Compound	Symmetry	Theory	Computed Eg^dir [eV]
Ag₆PNbS₈	#115	DFT-PBEsol	1.586